Simulation summary

| crystal | symmetry | method | remark | incompressibility [GPa] |
|---|---|---|---|---|
| ZrCo5B2 | Immm | r²SCAN | - | 212 |
| La-Co-Ga compound LaCo2Ga | R-3m, No. 166 | HSE06 | - | 71 |
| Ru5GaAl4 | P4/mmm | r²SCAN | - | 223 |
| Ga1 Na1 O8 Se2 | C2/m, No. 12 | HSE12s | - | 38 |
| As4 Be3 Mn2 N4 Ni8 Si3 Th4 | I4/mmm, No. 139 | r²SCAN | - | 113 |
| Zr-Cu-Zn compound ZrCuZn3 | P21/m, No. 11 | r²SCAN | - | 115 |
| Mg-Pd-Zn compound Mg6Pd2Zn | P-3m1, No. 164 | r²SCAN | - | 65 |
| Ta-Mo-Cr compound Ta6MoCr | I4/mmm, No. 139 | r²SCAN | - | 195 |
| La-Rh-Al compound La2Rh2Al3 | C2/m, No. 12 | r²SCAN | - | 90 |
| Ti-Rh compound Ti3Rh2 | P4/mmm, No. 123 | r²SCAN | - | 179 |
| vanadium gallium nitride (V3Ga2N) | P4132, No. 213 | r²SCAN | - | 215 |
| Ta-Ag compound Ta3Ag | Pm-3n, No. 223 | GGA-PBEsol | - | 201 |
| CuMoC2O4NH5 | P-1, No. 2 | r²SCAN | - | 31 |
| Ti2N2F | I4/mmm | GGA-PBEsol | - | 223 |
| Bi1 F1 Te1 | P3m1, No. 156 | PBEsol+D3(BJ) | doubtful: it relaxed to a cell whose proportions differ from the given one's by over 8% | 54 |
| Mg-Ni-Ga compound Mg2NiGa3 | Cmcm, No. 63 | r²SCAN | - | 86 |
| Sr-Pd-Au compound SrPd4Au2 | I4/mmm, No. 139 | r²SCAN | - | 124 |
| Cd4 Hg1 S4 Te1 | Imm2, No. 44 | GGA-PBEsol | - | 56 |
| Fe2 O12 Se4 Sr1 | P2/m, No. 10 | r2SCAN+U | - | 54 |
| palladium germanide (Pd25Ge9) | P-3, No. 147 | r²SCAN | - | 170 |
| La-Ni-Sn compound La4NiSn8 | Pmm2, No. 25 | r²SCAN | - | 58 |
| calcium zirconium tantalum nitride (Ca4Zr3TaN8) | R-3m, No. 166 | r²SCAN | - | 185 |
| magnesium molybdenum boride (MgMoB4) | P6/mmm, No. 191 | r²SCAN | - | 214 |
| barium nickel germanide (BaNiGe3) | I4mm, No. 107 | SevenNet-l3i5 (machine-learned potential) | - | 59 |